Calculated properties

* La3ZrP5 in P63/mcm: r²SCAN unscreened free-carrier plasma energy ħω_p 3.34 eV, minimum Drude plasma frequency over polarization directions 1.89 eV, ħω of the lowest plasmon 15.42 eV, αs (opaque sample) 56 %, VLT (10 nm film) 30 %, spectral width of the hyperbolic regime 0.15 eV
* tetragonal ThOSe (thorium oxide selenide) in P4/nmm, tetragonal, p-type transport: r2SCAN+SOC (remark: The undoped crystal's own electrons and holes change the coefficient by 10 μV/K or more up to 10¹⁸ per cm³ at 900 K, and the second set's often at heavier doping and lower temperature too. Those values hang on the gap, and on giving electrons and holes the same relaxation time. r2SCAN usually makes a gap too narrow. HSE06 gives these bands a gap of 1.36 eV) absolute Seebeck coefficient S(T = 600 K) at doping level N = 1e+18 cm⁻³ 528 μV K⁻¹, absolute Seebeck coefficient S(T = 600 K) at doping level N = 1e+19 cm⁻³ 335 μV K⁻¹, absolute Seebeck coefficient S(T = 600 K) at doping level N = 1e+20 cm⁻³ 173 μV K⁻¹, absolute Seebeck coefficient S(T = 600 K) at doping level N = 1e+21 cm⁻³ 57 μV K⁻¹